DFT results

C15H17FN2O2 in P-1, No. 2 by r²SCAN+rVV10 -> average Bader charge of C 0.27 e, average Bader charge of H 0.05 e, average Bader charge of O -1.20 e, average Bader charge of N -0.90 e, average Bader charge of F -0.69 e
Fm-3m Na2Se(111) on C2/c SnNb2O6(100) by r²SCAN+rVV10 with HSE06 band edges -> VBO (Na2Se relative to SnNb2O6) -0.648 eV, CBO (Na2Se relative to SnNb2O6) -0.181 eV
Zr2Mn3Si4 in P21/c by r2SCAN -> magnetization M 0.00 μ_B/atom
β-manganese pyrovanadate by PBEsol+U -> high-frequency dielectric constant 5.95, n 2.44, refractive index anisotropy (Δn) 0.127, below-gap reflectance 0.175, α_el 20.8 Å³ per formula unit, highest LO frequency of the IR-active modes 954 cm-1
Ruddlesden-Popper Ba2SnO4 in I4/mmm, neutral O vacancy, site 4c at 0 0.5 0, O-rich by r2SCAN -> unrelaxed defect formation energy 5.00 eV, ΔM_net 0.0 μB
MgCN2 in R-3m by r2SCAN -> VB1–VB2 splitting 0.00 eV
chromium (110)/monolayer molybdenum ditelluride by r²SCAN+rVV10 with HSE06 band edges (remark: this method failed a lab check: a barrier's change between two contacts, against spectra) -> barrier height Φ_Bn 0.718 eV, barrier height Φ_Bp 0.658 eV
CeCu2GdO2Se2 in P4mm, No. 99 by r2SCAN -> electron occupation of the 4f subshell per gadolinium atom 7.1, occupied Gd 4f band center relative to the valence band maximum -5.80 eV, electron occupation of the 3d subshell per copper atom 9.8, occupied Cu 3d band center relative to the valence band maximum -3.13 eV, electron occupation of the 2p subshell per oxygen atom 4.7, occupied O 2p band center relative to the valence band maximum -4.97 eV
NaLa2RbTe4 in P2/m by HSE06 -> theoretical smallest direct gap 2.215 eV
Be3Ni4Si in R-3m, No. 166 by r2SCAN -> shortest Ni–Be distance 2.24 Å, shortest Ni–Si distance 2.31 Å
Ba2SI2 in R-3m by HSE06 -> theoretical E_g 3.61 eV
Br2MnN2 in C2/m, No. 12 by r²SCAN+rVV10 -> EFG tensor eigenvalue V_zz for Mn 0.25 ×10²¹ V/m², asymmetry parameter of the electric field gradient at Mn 0.22, modulus of the manganese nuclear quadrupole coupling e²Qq/h 1.97 MHz, position of the highest-frequency peak in the manganese NQR spectrum 0.587 MHz, EFG tensor eigenvalue V_zz for N -11.5 ×10²¹ V/m², asymmetry parameter of the electric field gradient at N 0.01
NaNbRb2Te4 in I-42m, No. 121 by r²SCAN+rVV10 -> electron occupation of the 4p subshell per rubidium atom 6.0, occupied Rb 4p band center relative to the valence band maximum -11.07 eV, electron occupation of the 4d subshell per niobium atom 4.0, occupied Nb 4d band center relative to the valence band maximum -1.96 eV, electron occupation of the 5s subshell per tellurium atom 1.8, occupied Te 5s band center relative to the valence band maximum -9.92 eV
C14H10S5 in P-1, No. 2 by r²SCAN+rVV10 -> volume per atom 11.7 A^3/atom
CuNb3Pd2 in P4/mmm, No. 123 by r2SCAN -> electron occupation of the 4d subshell per niobium atom 4.3, occupied Nb 4d band centre relative to E_F -2.19 eV, electron occupation of the 4d subshell per palladium atom 9.1, occupied Pd 4d band centre relative to E_F -3.69 eV, electron occupation of the 3d subshell per copper atom 9.6, occupied Cu 3d band centre relative to E_F -3.50 eV
C24H22Mn3N28 in C2 by HSE06 -> theoretical E_g 1.81 eV